Simulation summary

When K$_{3}$SbTe$_{3}$ (No. 160) is calculated with HSE06+D3, the net magnetic moment is 0.00 μB/formula unit.
When Sr2GaOsO6 (C2) is calculated with r2SCAN+rVV10, the net magnetic moment is 0.00 μB per formula unit.
We ran DFT-r2SCAN on La3Au3Bi4 (I-43d) and found that its magnetic moment is 0.00 μB/formula unit.
When Ca3YZn4 (P4/mmm) is calculated with DFT-r2SCAN, the total spin moment is 0.00 μB per formula unit.
We ran DFT-r2SCAN on Zr$_{5}$Co$_{4}$Zn (No. 123) and found that its magnetic moment per formula unit is 0.00 μB.
We ran LDA (VWN) on MnAl3 (Pm-3m) (remark: other calculations of this phase find no net moment) and found that its net magnetic moment is 1.90 μB/formula unit.
We ran DFT-r2SCAN on MnAl4N5 (I-4) (remark: the magnetic order is undecided) and found that its M$_{tot}$ is 4.0 μB per formula unit.
When Ca$_{3}$Ti$_{3}$Cu$_{4}$ (No. 65) is calculated with DFT-r2SCAN, the total magnetic moment is 0.00 μB per formula unit.
When YMnCoGe2 (F222) is calculated with PBEsol+SOC (remark: doubtful: the result may owe much to the strain of another method's geometry; another spin order may be lower), the magnetic moment per formula unit is 3.43 μB.
We ran DFT-r2SCAN on anatase HfO$_{2}$ and found that its total magnetization per formula unit is 0.00 Bohr magnetons.
We ran DFT-r2SCAN on InS (No. 12) and found that its magnetic moment per formula unit is 0.00 μB.
We ran DFT-HSE06 on MnNbPt$_{2}$ (No. 123) and found that its net moment is 2.20 μB/formula unit.
We ran DFT-r2SCAN on Ga$_{4}$Al$_{6}$Sn (No. 71) and found that its total spin moment is 0.00 μB per formula unit.
When YFe2BC (Cmcm) is calculated with DFT-r2SCAN, the total magnetization per formula unit is 0.00 Bohr magnetons.
When Be26Si3P16 (C222) is calculated with DFT-r2SCAN, the M$_{tot}$ is 0.00 μB per formula unit.
We ran DFT-r2SCAN on Li15Mg6Cu15Sb4 (P-3m1) and found that its total magnetic moment is 0.00 μB per formula unit.
We ran DFT-PBEsol on Fe$_{8}$Pt$_{6}$CoPd (No. 2) (remark: another spin order may be lower) and found that its total magnetization per formula unit is 26.33 Bohr magnetons.
When Zn$_{3}$MnFe$_{8}$O$_{16}$ (No. 115) is calculated with r2SCAN+U, the total spin moment per formula unit is 0.00 μB.
When Ba$_{2}$NiRhF (No. 160) is calculated with r2SCAN+rVV10, the total magnetization per formula unit is 0.00 Bohr magnetons.
When X2-Lu$_{2}$SiO$_{5}$ is calculated with r2SCAN+rVV10, the net magnetic moment is 0.00 μB/formula unit.
We ran r2SCAN+rVV10 on Ba2SrI6 (P-6) and found that its total spin moment per formula unit is 0.00 μB.
When Ag$_{6}$SiO$_{4}$(SO$_{4}$) (No. 141) is calculated with r2SCAN+rVV10, the net moment per formula unit is 0.00 μB.
When Sr7HgSc16Se32 (C2/m) is calculated with HSEsol, the magnetic moment per formula unit is 0.00 μB.
We ran DFT-r2SCAN on Fe$_{2}$P$_{2}$O$_{7}$ (No. 12) (remark: other calculations of this phase find no net moment) and found that its M$_{tot}$ is 8.00 μB per formula unit.
When Sb$_{2}$OSe$_{2}$ (No. 129) is calculated with HSE06+D3, the total magnetization per formula unit is 0.00 Bohr magnetons.
When La3Co5HfO14 (P1) is calculated with DFT-r2SCAN (remark: another spin order may be lower), the total spin moment is 4.00 μB per formula unit.
When Sr$_{3}$YScAs$_{4}$ (No. 218) is calculated with DFT-r2SCAN, the magnetic moment is 0.00 μB per formula unit.
We ran r2SCAN+U on La1 Ni2 O6 Sr1 (R32, no. 155) and found that its total magnetic moment is 1.0 μB/formula unit.
When Mg3ZrZn4 (P4/mmm) is calculated with DFT-r2SCAN, the magnetic moment is 0.00 μB per formula unit.
When GdCuZn2 (Cmcm) is calculated with r2SCAN+rVV10, the magnetic moment is 7.50 μB/formula unit.
We ran r2SCAN+D3 on EuVO$_{4}$ (No. 141) and found that its total spin moment is 6.0 μB per formula unit.
We ran r2SCAN+rVV10 on defect chalcopyrite CdIn$_{2}$Te$_{4}$ and found that its net magnetic moment is 0.00 μB/formula unit.